Calculated properties

| formula | method | VBO (film − the substrate) [eV] | CBO (film − the substrate) [eV] |
|---|---|---|---|
| BeSe(110) on K$_{2}$Se(110), lattice match 2 | r²SCAN+rVV10 with HSE06 band edges | -0.277 | 0.0979 |